Computed values

We ran DFT (r2SCAN) on monoclinic V2Se3 (C2/c, No. 15) and found that its convex hull distance ΔE_hull is 23 meV atom⁻¹, its cohesive energy E_c is 4.37 eV per atom, its DOS at the Fermi level is 0.25 per eV per atom, its γ_band is 2.95 mJ/(mol K²) and its density is 5.52 g/cm3.
We ran DFT (r2SCAN) on orthorhombic RuCuZnAl (Pmmm, No. 47) and found that its convex hull distance ΔE_hull is 58 meV atom⁻¹, its cohesive energy E_c is 4.17 eV per atom, its DOS at the Fermi level is 0.31 per eV per atom, its γ_band is 2.96 mJ/(mol K²) and its density is 8.24 g/cm3.
We ran DFT (r2SCAN) on orthorhombic DyMnGe (Pnma, No. 62) and found that its convex hull distance ΔE_hull is 0.0 meV atom⁻¹, its DOS at the Fermi level is 0.84 per eV per atom, its γ_band is 5.91 mJ/(mol K²), its density is 8.14 g/cm3 and its net magnetic moment excluding 4f moments is 0.00 μB per formula unit.
We ran r2SCAN+rVV10 on monoclinic Ag2ScSn3Te6 (C2/m, No. 12) and found that its convex hull distance ΔE_hull is 38 meV atom⁻¹, its cohesive energy E_c is 3.44 eV per atom, its DOS at the Fermi level is 0.25 per eV per atom, its γ_band is 7.1 mJ/(mol K²), its density is 6.72 g/cm3 and its formation energy E_f calculated with spin–orbit coupling (SOC) is -0.427 eV per atom.
When Th2Ga2Te (R-3m) is calculated with r2SCAN+rVV10, the convex hull distance ΔE_hull is 0.0 meV atom⁻¹, the cohesive energy E_c is 5.22 eV per atom, the DOS at the Fermi level is 0.44 per eV per atom, the γ_band is 5.20 mJ/(mol K²), the density is 9.39 g/cm3 and the formation energy E_f calculated with spin–orbit coupling (SOC) is -0.967 eV per atom.
When tetragonal PaAsTe (I4/mmm, No. 139) is calculated with r2SCAN+rVV10, the convex hull distance ΔE_hull is 0.0 meV atom⁻¹, the cohesive energy E_c is 5.20 eV per atom, the DOS at the Fermi level is 0.74 per eV per atom, the γ_band is 5.25 mJ/(mol K²), the density is 9.54 g/cm3 and the formation energy E_f calculated with spin–orbit coupling (SOC) is -1.075 eV per atom.
When hexagonal HfVInC (P6_3mc, No. 186) is calculated with DFT (r2SCAN), the convex hull distance ΔE_hull is 68 meV atom⁻¹, the cohesive energy E_c is 5.83 eV per atom, the DOS at the Fermi level is 0.42 per eV per atom, the γ_band is 4.00 mJ/(mol K²), the density is 9.53 g/cm3 and the formation energy E_f calculated with spin–orbit coupling (SOC) is -0.572 eV per atom.
When monoclinic Cu11Mn13O32 (C2/m, No. 12) is calculated with r2SCAN+U, the convex hull distance ΔE_hull is 20 meV atom⁻¹, the DOS at the Fermi level is 0.25 per eV per atom, the γ_band is 33.0 mJ/(mol K²) and the density is 5.53 g/cm3.